First-principles data

Co<sub>3</sub>MnSe<sub>4</sub> (cobalt manganese selenide) (P-43m) was studied in r2SCAN, where its magnetic moment per atom equals 0.0 Bohr magnetons per atom.
ZnMnSnF<sub>6</sub> (zinc manganese tin fluoride) (P-31c) was studied in r2SCAN+U, where its magnetic moment per atom equals 0.6 Bohr magnetons per atom.